First-principles data

* SrCuAs (P6_3/mmc), at 600 K: DFT (r2SCAN) lattice thermal conductivity 2.6 W/m-K, lattice contribution to thermal conductivity in the isotopically pure limit 2.6 W/m-K, κL at 100 nm grain size 2.1 W/m-K, lattice heat diffusivity 1.4 mm²/s, CV 1.84 MJ/(m³ K), heat-capacity-weighted anharmonic phonon linewidth as a percentage of frequency 3.3
* BiSc2IrO8 (Cmmm), at 300 K: DFT (r2SCAN) lattice thermal conductivity 19 W/m-K, lattice contribution to thermal conductivity in the isotopically pure limit 19 W/m-K, κL at 100 nm grain size 10 W/m-K, lattice heat diffusivity 7.2 mm²/s, CV 2.59 MJ/(m³ K), heat-capacity-weighted anharmonic phonon linewidth as a percentage of frequency 1.2
* Dy2Cu(SO4)2(TeO3)2 (P-1), at 300 K: DFT (r2SCAN) lattice thermal conductivity 2.3 W/m-K, lattice contribution to thermal conductivity in the isotopically pure limit 2.3 W/m-K, κL at 100 nm grain size 1.8 W/m-K, lattice heat diffusivity 1.0 mm²/s, CV 2.21 MJ/(m³ K), heat-capacity-weighted anharmonic phonon linewidth as a percentage of frequency 2.4
* Mg14NiMnO16 (Pmmm), at 600 K: r2SCAN+U lattice thermal conductivity 14 W/m-K, lattice contribution to thermal conductivity in the isotopically pure limit 14 W/m-K, κL at 100 nm grain size 8.0 W/m-K, lattice heat diffusivity 3.4 mm²/s, CV 4.08 MJ/(m³ K), heat-capacity-weighted anharmonic phonon linewidth as a percentage of frequency 2.3